crystal	space group	functional	result
RTP	No. 33	DFT (r2SCAN)	unit cell volume (64 atoms) 893.4 Å³; volume per atom 13.96 Å³
Be2 I1 Sb1	No. 122	DFT (r2SCAN)	unit cell volume (16 atoms) 386.6 Å³
Ga2 Mg3 N8 P2 Zn1	No. 1	DFT (PBEsol)	unit cell volume 174.3 Å³; number of formula units Z 1
Al6 Cr3 Fe2	No. 71	DFT (PBEsol)	unit cell volume (22 atoms) 301.9 Å³
Bi1 F12 Na2 O3 Ta1 Ti2	No. 9	HSEsol	unit cell volume (84 atoms) 1205 Å³; volume per atom 14.34 Å³
As1 B3 P1 Sb1	No. 156	sX-LDA	unit cell volume (Z = 1) 83.01 Å³
Ru3 W1	No. 139	MACE-MPA-0 (machine-learned potential)	unit cell volume (16 atoms) 233.0 Å³; volume per atom 14.56 Å³
CoNi3Si4	Pm	DFT (r2SCAN)	unit cell volume 188.8 Å³; number of atoms in the cell 16
gamma''-NbNi3	-	DFT (r2SCAN)	unit cell volume (8 atoms) 96.40 Å³
indium antimonate	No. 14	DFT (r2SCAN)	unit cell volume (Z = 2) 146.6 Å³
2H-copper indium oxide	No. 194	PBE+D3	unit cell volume 113.2 Å³; number of atoms in the cell 8
frankdicksonite (barium difluoride)	-	vdW-DF3-opt2	unit cell volume 235.4 Å³; number of formula units Z 4
N3 Ta1 W2	No. 187	SevenNet-0 (machine-learned potential)	unit cell volume (Z = 1) 63.33 Å³; volume per atom 10.55 Å³
B2 Os2 Sr1	No. 139	DFT (r2SCAN)	unit cell volume 170.8 Å³; number of formula units Z 2
Cl6 K2 Rb1 Ti1	No. 148	DFT (PBEsol)	unit cell volume (hexagonal axes, 30 atoms) 907.1 Å³
Mg1 Sr5	No. 155	DFT (PBEsol)	unit cell volume (hexagonal axes, Z = 3) 835.0 Å³